## C16H20Cl2FeMnN6O2 [P-1]
r2SCAN+rVV10 results
electrons per atom (filled shells, Cl 3p): 5.7
band centre from the valence band top (filled shells, Cl 3p): -2.68 eV

## Rh4Ga3Sn [I4/mmm]
r2SCAN results
states at the Fermi level per eV per atom of its element (Rh 4d): 0.37
states at the Fermi level per eV per atom of its element (Ga 4s): 0.086
states at the Fermi level per eV per atom of its element (Ga 4p): 0.13
states at the Fermi level per eV per atom of its element (Sn 5s): 0.095
states at the Fermi level per eV per atom of its element (Sn 5p): 0.16

## Na2Ba4O5 [P-3m1]
G0W0 from r2SCAN results
calculated band gap by G0W0: 4.24 eV

## FeNi4Zn5 [P4/mmm]
r2SCAN results
elastic constant (C11): 258 GPa
elastic constant (C12): 79.8 GPa
elastic constant (C13): 144 GPa
elastic constant (C33): 187 GPa
elastic constant (C44): 113 GPa
elastic constant (C66): 61.7 GPa

## Ba2ZnAs2 (010) [Ibam] grown on NaCl (110) [Fm-3m]
r2SCAN+rVV10 with HSE06 band edges results
valence offset (film less substrate): 4.32 eV
conduction offset (film less substrate): -1.25 eV

## Ti8C5 [R-3m]
MS-B86bl results
density of states within about 0.4 eV of the Fermi level: 0.470 states/eV per atom

## RbTlHfF6 [P312], on the lattice of CsTlHfF6
PBEsol results
lowest optical phonon at the zone centre (negative if imaginary): 13.69 cm⁻¹
mean electronic relative permittivity: 2.091
long-wavelength refractive index (mean over directions): 1.446
birefringence (extraordinary less ordinary index): -0.095

## Al6PAs4Sb [P3m1]
PET-OMat-S (machine-learned potential) results
lowest optical phonon at the zone centre (negative if imaginary): 38.55 cm⁻¹